| Formula | Space group | Functional | Remark | Result |
|---|---|---|---|---|
| α-manganese(II) selenide | Fm-3m | PBE | not the ground state | volume of the conventional unit cell 156.8 Å³; number of atoms in the cell 8 |
| YNi4Cd | F-43m | PET-OMat-S (machine-learned potential) | - | conventional cell volume (Z = 4) 346.3 Å³ |
| vanadium zirconium carbide VZrC2 | P4/mmm | PBE | - | volume of the conventional unit cell 44.56 Å³; number of atoms in the cell 4 |
| InAuSb2 | P3m1 | SevenNet-l3i5 (machine-learned potential) | doubtful: it relaxed to a cell whose proportions differ from the given one's by over 8% | unit cell volume (4 atoms) 134.5 Å³ |
| Nb2MoWPt2Al10 | Fmm2 | PET-OMat-S (machine-learned potential) | - | volume of the unit cell (64 atoms) 998.1 Å³; volume per atom 15.60 Å³ |
| Ni7PtSi8 | P-1 | r2SCAN | - | unit cell volume (32 atoms) 394.9 Å³; volume per atom 12.34 Å³ |
| zirconium(IV) chloride | P2/c | PET-OMAD-S+D3(BJ) (machine-learned potential) | - | unit cell volume (Z = 2) 256.2 Å³; volume per atom 25.62 Å³ |
| ZnPb3 intermetallic | I4/mmm | MACE-MPA-0 (machine-learned potential) | - | cell volume V (8 atoms) 228.5 Å³ |
| La2AlGe | Amm2 | PBE | - | volume of the conventional unit cell (Z = 2) 224.2 Å³ |
| Pd3In4 | I4/mmm | PET-OMat-S (machine-learned potential) | doubtful: it relaxed to a cell whose proportions differ from the given one's by over 8% | volume of the unit cell 273.2 Å³; number of atoms in the cell 14 |
| C15 TiCo2 | Fd-3m | MACE-MPA-0 (machine-learned potential) | - | volume of the unit cell (24 atoms) 300.0 Å³ |
| chalcopyrite magnesium silicon diphosphide | - | WC | - | volume of the unit cell 331.9 Å³; number of atoms in the cell 16 |
| lead hafnium niobium oxide Pb2HfNbO6 | P4/mmm | SevenNet-0 (machine-learned potential) | - | unit cell volume (10 atoms) 141.5 Å³ |
| potassium niobium sulfide KNbS3 | Cmcm | HSEsol | - | conventional cell volume 531.2 Å³; number of formula units Z 4; volume per atom 26.56 Å³ |
| SmBi2O4Cl | P4/mmm | PBEsol | - | unit cell volume 133.6 Å³; number of atoms in the cell 8 |
| SnSi2O6 | C2 | r2SCAN | - | cell volume (Z = 2) 252.3 Å³ |
| bismuth trichloride | P21/m | r²SCAN+D4 | - | unit cell volume (8 atoms) 207.8 Å³ |
| hafnium zirconate | R-3m | PBEsol | - | volume of the unit cell (hexagonal axes, 18 atoms) 192.3 Å³ |
| A15 triniobium aluminide | - | r2SCAN | - | unit cell volume (8 atoms) 139.1 Å³ |
| AgZrZn2 intermetallic | P4/mmm | HSE06 | - | unit-cell volume (4 atoms) 69.23 Å³ |
| Li4PH | I41/a | vdW-DF2 | - | conventional cell volume (Z = 4) 351.2 Å³ |
| hafnium zirconium oxide Hf2Zr2O | P-3m1 | HISS | - | cell volume V 93.97 Å³; number of formula units Z 1; volume per atom 18.79 Å³ |
| Mg6LuSc intermetallic | P-6m2 | PBE | doubtful: the cell isn't fully relaxed | cell volume V (Z = 1) 192.3 Å³ |
| Cu2HgGeSe3Te | Ama2 | r2SCAN | - | unit-cell volume 787.7 Å³; number of atoms in the cell 32 |